Computed values

formula; symmetry; functional; unit-cell volume [Å³]; number of formula units Z
ZrTiSe4; P2/m; DFT (LDA); 129.5; 1